DFT results

Ga4HgAs4S [#160], (10-10) plane strained biaxially by +1.2% by DFT (r2SCAN) => electron effective mass m* 0.04 m0
GeBi4Te7 [#164], (0001) plane strained biaxially by -3% by GFN1-xTB (tight binding) => ΔE vs. the undeformed cell 8.639 meV per atom, average in-plane normal stress (+ tensile, − compressive) -1.661 GPa
Ta3NiS6 [#182] by DFT (r2SCAN) => DOS at E_F 0.25 per eV per atom
Li3CeSb2 [P-3m1] by DFT (r2SCAN) => average atomic basin volume of lithium from Bader analysis 3.9 Å^3, average atomic basin volume of cerium from Bader analysis 23.8 Å^3, average atomic basin volume of antimony from Bader analysis 50.8 Å^3
PdY6Br10 [#2], p-type carriers by r2SCAN with spin–orbit coupling (remark: The undoped crystal's own electrons and holes change the coefficient by 10 μV/K or more up to 10¹⁹ per cm³ at 600 K and up to 10²⁰ at 900 K, and the second set's often at heavier doping and lower temperature too. Those values, of which some even have their sign reversed, hang on the gap, and on giving electrons and holes the same relaxation time. r2SCAN usually makes a gap too narrow. HSE06 gives these bands a gap of 0.72 eV) => Seebeck coefficient (1e+18 cm⁻³ doping, 900 K) -213 μV K⁻¹, Seebeck coefficient (1e+19 cm⁻³ doping, 900 K) -150 μV K⁻¹, Seebeck coefficient (1e+20 cm⁻³ doping, 900 K) 213 μV K⁻¹, Seebeck coefficient (1e+21 cm⁻³ doping, 900 K) 114 μV K⁻¹
PbSe [#63] by r2SCAN+rVV10 => unit-cell edge length a 4.282 Å, cell parameter along the b axis 12.02 Å, c-axis lattice parameter 4.439 Å, calculated density 8.322 g/cm^3, avg. NN distance r_NN 2.814 Å; vs measured: PbSe (Fm-3m): density 8.15 g/cm³ (300 K)
Pd6Ge2S [#189], (10-10) face, 17.9-Å-thick slab by HSE12s => DOS within ~0.2 eV of E_F 0.335 states/eV per atom
half-Heusler MnCoSb [F-43m] by DFT (r2SCAN) (remark: another defect is cheaper) => E_form of the lowest-energy stoichiometric antisite pair 0.76 eV
ZnAgPO4 [#14] by DFT (r2SCAN) => elastic constant C44 25.7 GPa, elastic constant C55 14.6 GPa, elastic constant C66 14.1 GPa, elastic constant C15 -2.2 GPa, elastic constant C25 5.9 GPa, elastic constant C35 4.9 GPa
V5B6 [#65] by DFT (r2SCAN) => elastic constant C44 235 GPa, elastic constant C55 286 GPa, elastic constant C66 239 GPa
InSnSb [R3m] by r2SCAN+rVV10 => incompressibility 40 GPa
OI-HfO2, p-type carriers by HSE06 with spin–orbit coupling => max. power factor/τ (T = 300 K) 16 ×10¹⁰ W/(m K² s), max. power factor/τ (T = 600 K) 36 ×10¹⁰ W/(m K² s), max. power factor/τ (T = 900 K) 46 ×10¹⁰ W/(m K² s)